Computed values

Sr$_3$Ir$_4$Zn$_2$ (C2/m) was studied in r2SCAN, where its plasma frequency equals 2.15 eV, its RMS Fermi velocity equals 2.49 ×10⁵ m/s, its product of resistivity and mean free path equals 29.4 ×10⁻¹⁶ Ω m², its minimum unscreened plasma frequency equals 1.48 eV, its ħω_p (max) equals 2.56 eV and its product of bulk resistivity and mean free path (ρ$_{0λ}$) along the optimal axis equals 20.3 ×10⁻¹⁶ Ω m².
Within r2SCAN+rVV10, C$_{24}$H$_{32}$Cl$_4$N$_8$O$_2$Pt (P-1) is found to have a mean Bader charge on nitrogen atoms of -0.84 e, a mean Bader charge on hydrogen atoms of 0.13 e, a mean Bader charge on platinum atoms of 1.23 e, a mean Bader charge on carbon atoms of 0.20 e, a mean Bader charge on oxygen atoms of -0.84 e and a mean Bader charge on chlorine atoms of -0.45 e.
MnNiSi2 (Cm) was studied in r2SCAN, where its modulus of the nickel nuclear quadrupole coupling e²Qq/h equals 7.90 MHz and its frequency of the uppermost Ni NQR line equals 3.95 MHz.
Ce on La's site in La2Zr2O7 (Fd-3m) was studied in HSE06, where its (+/0) CTL above the VBM equals 2.31 eV, its donor ionization energy (+/0) equals 3.29 eV, its (0/2-) CTL above the VBM equals 4.70 eV, its (0/2-) CTL below the CBM equals 0.90 eV, its (2-/3-) CTL above the VBM equals 5.22 eV and its (2-/3-) CTL below the CBM equals 0.39 eV.
Within HSE06, a (10-14) slab of AgInS$_2$ (silver indium sulfide) (R-3m) (AgInS$_2$-terminated, with AgInS$_2$ beneath, from the bulk band edges) is found to have a surface ionization potential (IP) of 5.6 eV.
LaGdHf$_2$O$_7$ (Imma) was studied in r2SCAN, where its net magnetization equals 0.0 μ_B/atom.
Ti$_2$Co$_6$C (Fm-3m) was studied in r2SCAN + SOC, where its m$_{orb}$(Ti) for M ∥ a equals -0.006 μ_B and its m$_{orb}$(Co) for M ∥ a equals 0.012 μ_B.
Within r2SCAN+rVV10, MoSe$_2$ (0001) with a rhombohedral GeTe (11-20) overlayer is found to have a work of interfacial separation of 0.29 J/m², a minimum interfacial distance of 3.54 Å and an interface dipole potential step ΔV of -0.05 eV.